DFT results

At the r²SCAN level, the (11-21) surface of MnNiAs [P-62m] shows a surface energy σ of 0.99 J/m^2.

According to HSE, Sc5CuSe6S2 [R3m] (+0.5% biaxial strain in the (0001) plane) has a computed bandgap energy of 1.98 eV.

At the GGA-PBEsol level, Tl<sub>2</sub>BaCd<sub>2</sub>O<sub>4</sub> [C2/m, #12] shows a CBM effective mass of 0.47 m0.

According to r²SCAN, PdPt<sub>4</sub>InGe [P4/mmm, #123] has a formation enthalpy of -0.48 eV atom⁻¹.